Calculated properties

At the r2SCAN level, Fe2Rh (space group Cmcm) shows a Fe 3d projected DOS at the Fermi level (states/eV per Fe atom) of 0.38 and a Rh 4d projected DOS at the Fermi level (states/eV per Rh atom) of 0.18.
At the r2SCAN level, Sc3Ag4Al4 (space group Immm) shows a Sc 3d projected DOS at the Fermi level (states/eV per Sc atom) of 1.09, an Ag 4d projected DOS at the Fermi level (states/eV per Ag atom) of 0.070 and an Al 3p projected DOS at the Fermi level (states/eV per Al atom) of 0.31.